Ca3MgB8O16 (space group P21) by r²SCAN => net moment 0.00 μB per formula unit
Sr2CoO3Cl (space group P21/m) by r2SCAN+U+rVV10 => net moment 0.00 μB per formula unit
Pr3CdC (space group Pm-3m) by PBE+D4+U (remark: another spin order may be lower) => net moment 6.80 μB per formula unit
Cr2PdTe6 (space group P-31m) by vdW-DF-C09 (remark: other calculations of this phase find no net moment) => net moment 5.11 μB per formula unit
Tl5As (space group C2/m) by r²SCAN => net moment 0.00 μB per formula unit
Hf4CoP (space group I422) by r²SCAN => net moment 0.00 μB per formula unit
Ti2MoCo6Al3 (space group P4/mmm) by mBEEF (remark: doubtful; another spin order may be lower) => net moment 4.93 μB per formula unit
Li2PdC2 (space group Immm) by r²SCAN => net moment 0.00 μB per formula unit
W2AlB2 (space group P4/mbm) by r²SCAN => net moment 0.00 μB per formula unit
barium yttrium niobate (space group Fm-3m) by r²SCAN => net moment 0.00 μB per formula unit
Li2MnSiS4 (space group I-4) by r²SCAN => net moment 0.00 μB per formula unit
Te3Se3 (space group R3) by r²SCAN => net moment 0.00 μB per formula unit
RbZnVO4 (space group Pna21) by r²SCAN => net moment 0.00 μB per formula unit
Ba2PtIrN2 (space group P42/mmc) by r²SCAN => net moment 0.00 μB per formula unit
C5H5CoN7O2 (space group P21/c) by r2SCAN+rVV10 => net moment 3.0 μB per formula unit
zinc-blende BePo (space group F-43m) by r²SCAN => net moment 0.00 μB per formula unit
Gd2MnCo2 (space group Immm) by LDA+U (remark: another spin order may be lower) => net moment 11.60 μB per formula unit
TiMnFe4Si2 (space group P4/mmm) by r²SCAN => net moment 0.00 μB per formula unit
Lu3HfN4 (space group Pm-3m) by r²SCAN => net moment 0.00 μB per formula unit
InTe (space group R-3m) by GGA-PBE => net moment 0.00 μB per formula unit
Ti2AsF (space group R-3m) by r2SCAN+U => net moment 0.00 μB per formula unit
Hf2TcIr (space group P4/mmm) by r²SCAN => net moment 0.00 μB per formula unit
CoPd2Al3 (space group P4/mmm) by HISS (remark: doubtful: it relaxed to a cell whose proportions differ from the given one's by over 8%; other calculations of this phase find no net moment) => net moment 1.63 μB per formula unit
RbCaPO4 (space group P21/m) by r²SCAN => net moment 0.00 μB per formula unit
mercury polonide (space group Fm-3m) by r2SCAN+rVV10 => net moment 0.00 μB per formula unit
PtPdNiGa (space group Pmmm) by GGA-PBEsol => net moment 0.55 μB per formula unit
K2MgU2Te6 (space group C2/m) by r2SCAN+rVV10 => net moment 4.00 μB per formula unit
BaFeS2O8 (space group P-3m1) by r2SCAN0 (remark: another spin order may be lower) => net moment 4.00 μB per formula unit
Be9Sn4Te13 (space group P3m1) by r2SCAN+rVV10 => net moment 0.00 μB per formula unit
t-barium tin tetrafluoride by HSE06+D3 => net moment 0.00 μB per formula unit
cesium monoxide (space group Pnma) by r2SCAN+rVV10 => net moment 0.00 μB per formula unit
cristobalite-type BPO4 (space group I-4) by r²SCAN => net moment 0.00 μB per formula unit